{"formula": "NbCo", "sg": "R-3m, rhombohedral", "xc": "r2SCAN", "DOS at the Fermi level [per eV per atom]": 0.88}